First-principles data

According to r²SCAN+rVV10, the cesium rubidium bismuth chloride Cs₂RbBi₂Cl₉ (P321) has a formation energy of -1.77 eV per atom. According to r2SCAN, CuWO₄ (copper tungstate) (P1̄) has a vibrational free energy (50 K) of 71 meV/atom, a vibrational free energy (100 K) of 70 meV/atom, a vibrational free energy (200 K) of 60 meV/atom, a vibrational free energy (298 K) of 43 meV/atom, a vibrational free energy (600 K) of -44 meV/atom and a vibrational free energy (1000 K) of -213 meV/atom. According to r2SCAN, intermetallic FeCo₂Ni₂Pt (Amm2) (1 + 1 superlattice) has a magnetic moment of 1.35 μB per atom. According to r2SCAN, intermetallic Y₅FeAu₂ (Pbam) has a magnetic moment of 0.00 μB per atom. According to HSE06, a vacant N site (VN) in indium aluminum nitride In₂AlN₃ (Cmc2₁) (site 8b at 0.15 0.18 0.6) has a transition level above valence band (+3/+2) of 0.37 eV, a transition level below conduction band (+3/+2) of 1.69 eV, a transition level above valence band (+2/+1) of 0.40 eV, a transition level below conduction band (+2/+1) of 1.66 eV, a transition level above valence band (+1/0) of 2.04 eV and a transition level below conduction band (+1/0) of 0.02 eV. According to r2SCAN, Ba2ZnSi3 (Fmmm) has an elastic constant (C11) of 126 GPa, an elastic constant (C12) of 27.0 GPa, an elastic constant (C13) of 28.6 GPa, an elastic constant (C22) of 97.6 GPa, an elastic constant (C23) of 26.2 GPa and an elastic constant (C33) of 128 GPa. At the r2SCAN level, Sr2IrGa3 (P63/mmc) shows a mean Bader charge (Sr) of 1.28 e, a mean Bader charge (Ir) of -1.53 e and a mean Bader charge (Ga) of -0.34 e. At the r2SCAN level, CaCo₂SiP (I4mm) shows a colour CIELAB (L*) of 69, a colour CIELAB (b*) of 3 and a colour CIELAB (C*) of 4. According to r2SCAN, CsBiTeO₆ (P312) has a field gradient Vzz (Cs) of -11.8 ×10²¹ V/m², a field gradient's asymmetry (Cs) of 0.00, a quadrupole coupling size (Cs) of 0.981 MHz, a highest NQR line (Cs) of 0.210 MHz, a field gradient Vzz (Bi) of 15.3 ×10²¹ V/m² and a field gradient's asymmetry (Bi) of 0.00. At the r2SCAN level, the rubidium lead fluoride RbPb₂F₇ (Cmmm) shows a plasma frequency of 2.44 eV, a rms Fermi velocity of 4.21 ×10⁵ m/s, a resistivity times mean free path of 36.8 ×10⁻¹⁶ Ω m², a lowest plasma frequency of 1.56 eV, a highest plasma frequency of 3.35 eV and a resistivity times mean free path along best axis of 21.2 ×10⁻¹⁶ Ω m². At the r²SCAN with HSE06 band edges level, a substitutional Er impurity at the La site (ErLa) in lanthanum tin sulfide La₂SnS₅ (Pbam) (in the growth that favours it most) shows a formation energy with Fermi level in mid gap of 0.44 eV. At the r²SCAN with HSE06 band edges level, a vacant Mg site (VMg) in sodium magnesium nickel hydride Na₂Mg₂NiH₆ (Pnma) (remark: further charges may be stable) shows a zero phonon line (hole capture at charge -2) of 1.37 eV, a relaxation energy (hole capture at charge -2) of 0.44 eV and an emission peak if radiative (hole capture at charge -2) of 0.93 eV.